Simulation summary

Within Tersoff (force field), B4 ZnO (-1% biaxial strain in the (0001) plane) is found to have a strain energy Es of 1.645 meV/atom and a half-trace of the in-plane stress tensor (compression negative) of -2.257 GPa. As measured, TaAl3 (I4/mmm) has a formation enthalpy of -26.1 kcal/mol (298 K). Within DFT (PBEsol), TaAl3 in P4/mmm is found to have an E_f of -0.11 eV per atom.